Computed values

ordered HgSe₀.₁₂₅Te₀.₈₇₅ (space group P4̄2m)
functional: PET-MAD-S 1.6 (machine-learned potential)
remark: without LO-TO splitting
highest zone-center phonon frequency: 149 cm-1

SnCl₄ (space group C2/c), at p = 3 GPa
functional: rev-vdW-DF2
remark: without LO-TO splitting
highest zone-center phonon frequency: 375 cm-1

Ag₂TeCl₆ (space group R3̄)
functional: r2SCAN+rVV10
remark: without LO-TO splitting
highest zone-center phonon frequency: 277 cm-1

Sr₆Co₃FeO₁₂ (space group C2)
functional: r2SCAN+U
remark: without LO-TO splitting
highest zone-center phonon frequency: 610 cm-1

CaMgPH (space group R3̄m), +1% biaxial strain parallel to (112̄0)
functional: HSE03
remark: without LO-TO splitting
highest zone-center phonon frequency: 1157 cm-1

PbHg2SSe2 (space group P3m1)
functional: PET-OMat-S (machine-learned potential)
remark: without LO-TO splitting
highest zone-center phonon frequency: 172 cm-1

In₂GaAlP₄ (space group I4̄2m)
functional: r2SCAN
remark: without LO-TO splitting
highest zone-center phonon frequency: 406 cm-1

TaRuAl (space group Cmcm)
functional: MACE-MPA-0 (machine-learned potential)
remark: without LO-TO splitting
highest zone-center phonon frequency: 388 cm-1

RbCsSc₂Te₄ (space group P6̄m2)
functional: r2SCAN
remark: without LO-TO splitting
highest zone-center phonon frequency: 243 cm-1

YScIn₂N₄ (space group Cm)
functional: PBEsol
remark: without LO-TO splitting
highest zone-center phonon frequency: 574 cm-1

NASICON Na₄Zr₂Si₃O₁₂
functional: r2SCAN
remark: without LO-TO splitting
highest zone-center phonon frequency: 1079 cm-1

MnFe8Pt3 (space group Pmmm)
functional: r2SCAN
remark: not the ground state; doubtful: it relaxed to a cell whose proportions differ from the given one's by over 8%; without LO-TO splitting
highest zone-center phonon frequency: 278 cm-1

Sr2Cr3O8 (space group P-1)
functional: r2SCAN+U
remark: without LO-TO splitting
highest zone-center phonon frequency: 692 cm-1

Y₂ScInN₄ (space group Cmmm), +2.4% biaxial strain parallel to (001)
functional: r2SCAN
remark: without LO-TO splitting
highest zone-center phonon frequency: 605 cm-1

TaSnS₃Se (space group P3m1)
functional: HSE06+D3(BJ)
remark: without LO-TO splitting
highest zone-center phonon frequency: 390 cm-1

Ge2Bi2S5 (space group R3m)
functional: rVV10
remark: without LO-TO splitting
highest zone-center phonon frequency: 264 cm-1

Zr₂Zn₃Ge (space group Pmm2)
functional: PBEsol
remark: without LO-TO splitting
highest zone-center phonon frequency: 275 cm-1

Ag₂VSe₄ (space group P4̄2m)
functional: r2SCAN+rVV10
remark: without LO-TO splitting
highest zone-center phonon frequency: 364 cm-1

Fr₄Na₄Te₃Se (space group I4mm), +3% strain along the [110] axis, no transverse cell relaxation
functional: HSE06
remark: without LO-TO splitting
highest zone-center phonon frequency: 176 cm-1

ScTiNi₄ (space group F4̄3m)
functional: PET-OMat-S (machine-learned potential)
remark: without LO-TO splitting
highest zone-center phonon frequency: 369 cm-1

pyrochlore Y₂V₂O₇
functional: PBEsol+U
remark: without LO-TO splitting
highest zone-center phonon frequency: 736 cm-1

ordered Ta₀.₅Nb₀.₅C (space group P6̄m2)
functional: optB88-vdW
remark: without LO-TO splitting
highest zone-center phonon frequency: 730 cm-1

K₂ScTlI₆ (space group R3)
functional: r2SCAN
remark: without LO-TO splitting
highest zone-center phonon frequency: 188 cm-1

CaCdSn₃O₈ (space group Cm)
functional: PBEsol
remark: without LO-TO splitting
highest zone-center phonon frequency: 617 cm-1

Nd₂SnS₅ (space group Pbam)
functional: r2SCAN
remark: without LO-TO splitting
highest zone-center phonon frequency: 337 cm-1

BaLaAgS₃ (space group Cmcm), -1.5% [001] uniaxial strain
functional: MACE-MPA-0 (machine-learned potential)
remark: without LO-TO splitting
highest zone-center phonon frequency: 264 cm-1